Computed values

Calculations on MgAlVO4 (space group Imma) with r²SCAN+U yield a shortest Al–O bond length of 1.79 Å, a shortest V–O bond length of 1.98 Å and a shortest Mg–O bond length of 2.05 Å.
With HSE12s, we obtain for NaAc2FeSe6 (space group Fm-3m) a calculated band gap of 0.00 eV.
With RPBE, we obtain for CoPt3 (space group Pm-3m) an incompressibility of 213 GPa.
With PBEsol, we obtain for Ga5AlN6 (space group P3m1) a volume per atom of 11.2 Å³ per atom.
With r²SCAN+rVV10, we obtain for GaSb4Te7 (space group P-3m1) an ω_p of 1.54 eV, a Fermi-surface rms average of v_F of 3.21 ×10⁵ m/s, a figure of merit ρ_0λ of 70.0 ×10⁻¹⁶ Ω m², a minimum plasma frequency of 0.95 eV, an ω_p,max of 1.77 eV and a best-axis ρλ of 55.2 ×10⁻¹⁶ Ω m².
Calculations on VW3CN3 (space group P-6m2) with SCAN yield a density of states within about 0.2 eV of the Fermi energy of 0.423 states/eV per atom.
With r²SCAN, we obtain for ScMnB4 (space group Pbam) an ω_p of 2.59 eV, a Fermi-surface rms average of v_F of 3.00 ×10⁵ m/s, a figure of merit ρ_0λ of 23.8 ×10⁻¹⁶ Ω m², a minimum plasma frequency of 2.41 eV, an ω_p,max of 2.90 eV and a best-axis ρλ of 20.3 ×10⁻¹⁶ Ω m².
Calculations on Co2Ni8Pt (space group C2/m) with r²SCAN (remark: metallic, and in good metals electrons carry most of the heat) yield a Pugh's ratio B/G of 2.22, a longitudinal sound velocity of 5.79 km s⁻¹, a transverse sound velocity of 3.07 km s⁻¹, a v_m of 3.43 km s⁻¹, a Debye temperature θ_D of 459 K and a κ_min of 1.3 W m-1 K-1.
With the study of adsorption in HSE06 (starting from r²SCAN's structures), we obtain for a (0001) slab of Zr2N2Te (space group P6_3/mmc) a HSE06 ΔE_ads(H) of -0.15 eV.
With r²SCAN, we obtain for LaNiAgP2 (space group P4/nmm) a density of states at the Fermi level of 0.27 per eV per atom.
Calculations on CaNd2Po4 (space group P2/m) with r²SCAN+rVV10 (remark: 4f levels left out) yield a convex hull distance ΔE_hull of 38 meV atom⁻¹, a theoretical density of 7.22 g/cc and an energy of formation including the spin-orbit interaction of -1.320 eV per atom.
With r²SCAN, we obtain for CaBe2As2 (space group P-3m1) a volume per atom of 17.6 Å³ per atom.
Calculations on a (100) slab of Au2TiAl (space group Fm-3m) (top layer 2 Au, then TiAl and, on the other side, top layer TiAl, then 2 Au) with r²SCAN yield an average surface energy of the two slab faces of 1.67 J/m^2 and a mean tensile surface stress τ (in-plane average) of 1.8 N/m.
Calculations on Sr4Pd3Au (space group Pmm2) with r²SCAN yield an average Sr Bader charge of 1.32 e, an average Pd Bader charge of -1.32 e and an average Au Bader charge of -1.30 e.
With r²SCAN, we obtain for W3Al (space group Pm-3n) an incompressibility of 268 GPa.
With HSE06 + SOC, we obtain for conduction-band electrons in brannerite-type magnesium metavanadate a (S²σ/τ)_max at T = 300 K of 25 ×10¹⁰ W/(m K² s), a (S²σ/τ)_max at T = 600 K of 44 ×10¹⁰ W/(m K² s) and a (S²σ/τ)_max at T = 900 K of 52 ×10¹⁰ W/(m K² s).
Calculations on TlCu(SO4)(OH) (space group P2_1/m) with r²SCAN+U+rVV10 yield a n(Tl 6s) per atom summed over filled states of 1.8, a normalized first moment of the occupied Tl 6s projected density of states about the VBM of -2.42 eV, a n(Tl 6p) per atom summed over filled states of 0.6, a normalized first moment of the occupied Tl 6p projected density of states about the VBM of -3.65 eV, a n(Cu 3d) per atom summed over filled states of 9.2 and a normalized first moment of the occupied Cu 3d projected density of states about the VBM of -3.19 eV.
Calculations on CaZn3S2Se2 (space group R3m) with evGW@r²SCAN yield a calculated E_g (direct) of 2.893 eV.
Calculations on Mn4Se3S2 (space group C2/m) with r²SCAN yield a net spin moment of 0.00 μ_B/atom.
Calculations on InGaAl3P5 (space group Imm2) ((001) plane strained biaxially by -1%) with r²SCAN yield a lowest zone-centre optic mode frequency (negative when imaginary) of 67.39 cm⁻¹, a ⟨ε_∞⟩ of 8.109 and a long-wavelength index of refraction (isotropic average) of 2.848.
Calculations on AgBeF3 (space group C2/c) with r²SCAN yield a volume per atom of 12.3 Å³ per atom.
With LAK, we obtain for FeTi2S4 (space group F-43m) ((111) plane strained biaxially by +3%) a net spin moment of 0.17 μ_B/atom.
Calculations on Ba2InNpO6 (space group Fm-3m) with r²SCAN yield a convex hull distance ΔE_hull of 0.0 meV atom⁻¹, a cohesive energy of 5.75 eV per atom, a theoretical density of 7.64 g/cc and an energy of formation including the spin-orbit interaction of -2.976 eV per atom.
Calculations on holes in Cu2GaAlS4 (space group I-4) with HSE06 + SOC yield a Seebeck coefficient α for a doping density of 1e+18/cm³ at 600 K of 688 μV K⁻¹, a Seebeck coefficient α for a doping density of 1e+19/cm³ at 600 K of 490 μV K⁻¹, a Seebeck coefficient α for a doping density of 1e+20/cm³ at 600 K of 302 μV K⁻¹ and a Seebeck coefficient α for a doping density of 1e+21/cm³ at 600 K of 146 μV K⁻¹.